Simulation summary

Ni6CuAg2In3 [P-6m2, #187]
functional: PBEsol
volume: 15.5 Å³/atom

Co2Pt [Cmcm, #63]
functional: r2SCAN
volume: 12.5 Å³/atom